Simulation summary

FeCoPt2 [P4/mmm, tetragonal] | r2SCAN | d ln M/d ln V 0.42 | bulk modulus 221 GPa
Y5CN4 [R-3m, rhombohedral] | r2SCAN | d ln M/d ln V 0.81 | bulk modulus 159 GPa